DFT results

alpha-V3S (101) surface, terminated by half a layer of S, with V beneath; r2SCAN; mean specific surface energy 2.08 J m-2; mean direction-averaged surface stress (tensile positive) 3.1 N/m
Al3 Fe3 Si2 (010) surface in P-1, Fe2Si-terminated, with Si beneath and, on the other side, terminated by 2 Al, with Fe beneath; r2SCAN; mean specific surface energy 1.78 J m-2; mean direction-averaged surface stress (tensile positive) 0.6 N/m
Y3Mg3Ir2Pt in P-62m, (11-20) surface, ending in 2 Mg over Ir2Pt and, on the other side, ending in Mg over 2 Y; r2SCAN; mean specific surface energy 1.20 J m-2; mean direction-averaged surface stress (tensile positive) 1.9 N/m
Cr2GaC in P63/mmc, (0001) surface, ending in Cr over C and, on the other side, ending in Ga over Cr; r2SCAN; mean specific surface energy 2.07 J m-2; mean direction-averaged surface stress (tensile positive) -0.3 N/m
Mg6CrVO8 in P4/mmm, (101) surface, ending in MgVO2 over Mg2O2 and, on the other side, ending in Mg2O2 over MgCrO2; r2SCAN; mean specific surface energy 1.55 J m-2; mean direction-averaged surface stress (tensile positive) 2.5 N/m
Bi2 Fe1 Gd6 (11-20) surface in P-62m, Gd-terminated, with 2 Gd beneath and, on the other side, terminated by 2 Gd, with FeBi2 beneath; r²SCAN+rVV10; mean specific surface energy 1.04 J m-2; mean direction-averaged surface stress (tensile positive) 0.9 N/m
Cu2 Se3 Sn1 Te1 Zn1 (20-1) surface in Cm, Sn-terminated, with ZnSe2 beneath and, on the other side, Te-terminated, with 2 Cu beneath; r²SCAN+rVV10; mean specific surface energy 0.54 J m-2; mean direction-averaged surface stress (tensile positive) 0.9 N/m
Fe2 O7 Rb8 (110) surface in P21/c, Rb-terminated, with Rb beneath and, on the other side, Rb-terminated, with O and Rb beneath; r²SCAN+U; mean specific surface energy 0.41 J m-2; occupied surface-state energy relative to the VBM 0.40 eV; offset of the empty surface band minimum below the bulk CBM 0.95 eV; mean direction-averaged surface stress (tensile positive) 0.2 N/m
N5 Nb4 (110) surface in I4/m, N-terminated, with Nb beneath and, on the other side, NbN-terminated, with NbN beneath; r2SCAN; mean specific surface energy 2.11 J m-2; mean direction-averaged surface stress (tensile positive) 2.2 N/m
Mn3 O6 W1 (02-21) surface in R-3, O-terminated, with Mn2O beneath and, on the other side, O-terminated, with W beneath; r²SCAN+U; mean specific surface energy 1.09 J m-2; occupied surface-state energy relative to the VBM 0.52 eV; offset of the empty surface band minimum below the bulk CBM 0.30 eV; mean direction-averaged surface stress (tensile positive) 0.1 N/m
SrMg4Au in Pmma, (101) surface, ending in Mg over Sr and, on the other side, ending in Sr over Mg; r2SCAN; mean specific surface energy 0.74 J m-2; mean direction-averaged surface stress (tensile positive) 0.4 N/m
Sb16Se3 in R-3m, (10-14) surface, ending in Sb over Sb, Sb, Sb and Se; r²SCAN+rVV10; mean specific surface energy 0.49 J m-2; mean direction-averaged surface stress (tensile positive) 0.9 N/m
Mn2CrSbO6 in P21/c, (001) surface, ending in Mn2O2 over 2 O and, on the other side, ending in 2 O over CrSb; r²SCAN+U; mean specific surface energy 1.39 J m-2; occupied surface-state energy relative to the VBM 0.55 eV; offset of the empty surface band minimum below the bulk CBM 0.84 eV; mean direction-averaged surface stress (tensile positive) 0.8 N/m
Ca1 Rh4 Sc3 (10-11) surface in R-3m, Ca-terminated, with Rh beneath and, on the other side, Rh-terminated, with Sc and Rh beneath; r2SCAN; mean specific surface energy 1.75 J m-2; mean direction-averaged surface stress (tensile positive) 2.1 N/m
In1 Ni1 Th1 (0001) surface in P-62m, Th3Ni-terminated, with Ni2In3 beneath and, on the other side, Ni2In3-terminated, with Th3Ni beneath; r2SCAN; mean specific surface energy 1.55 J m-2; mean direction-averaged surface stress (tensile positive) 2.2 N/m
Fe1 P4 Si4 (001) surface in P1, Si-terminated, with P, Si and P beneath and, on the other side, P-terminated, with Si, P and Fe beneath; r2SCAN; mean specific surface energy 1.49 J m-2; mean direction-averaged surface stress (tensile positive) 1.1 N/m
Ag2 Hg1 Se3 Sn1 Te1 (001) surface in Cm, terminated by half a layer of Ag, with 2 Se beneath and, on the other side, terminated by half a layer of Ag, with Te beneath; r²SCAN+rVV10; mean specific surface energy 0.32 J m-2; mean direction-averaged surface stress (tensile positive) 0.2 N/m
Ir3 Rh3 V2 (100) surface in Amm2, VRhIr2-terminated, with VRh2Ir beneath and, on the other side, VRh2Ir-terminated, with VRhIr2 beneath; r2SCAN; mean specific surface energy 2.67 J m-2; mean direction-averaged surface stress (tensile positive) 3.0 N/m
Hf1 N1 Zr3 (001) surface in Pmn21, N-terminated, with HfZr3 beneath and, on the other side, HfZr3-terminated, with N beneath; r2SCAN; mean specific surface energy 2.07 J m-2; mean direction-averaged surface stress (tensile positive) 1.1 N/m
PdCrO2 delafossite (0001) surface, Pd-terminated, with O beneath and, on the other side, O-terminated, with Cr beneath; r2SCAN; mean specific surface energy 1.86 J m-2; mean direction-averaged surface stress (tensile positive) 1.7 N/m
Ag4 Ge2 Mn1 S7 (110) surface in Cc, S-terminated, with Ag (out of AgS), AgS, Ag, GeS, MnS2, S, Ag, Ag and S beneath and, on the other side, terminated by S (out of AgS), with MnS beneath; r2SCAN; mean specific surface energy 0.39 J m-2; mean direction-averaged surface stress (tensile positive) 0.0 N/m
Al2 C2 Nb1 Ti3 (10-10) surface in P3m1, terminated by Al (out of Ti2Al), with TiNb (out of TiNbAl) and 2 C beneath and, on the other side, terminated by Al (out of TiNbAl), with 2 Ti (out of Ti2Al) and 2 C beneath; r2SCAN; mean specific surface energy 2.11 J m-2; mean direction-averaged surface stress (tensile positive) 1.3 N/m
Al3 Ga1 N4 (20-1) surface in Cm, Al-terminated, with N, N and Al beneath and, on the other side, Ga-terminated, with N beneath; r2SCAN; mean specific surface energy 3.31 J m-2; mean direction-averaged surface stress (tensile positive) -0.1 N/m
Ir3 Si5 Y2 (110) surface in Ibam, terminated by half a layer of Y, with Si beneath and, on the other side, terminated by half a layer of Y, with 2 Si beneath; r2SCAN; mean specific surface energy 1.89 J m-2; mean direction-averaged surface stress (tensile positive) 0.8 N/m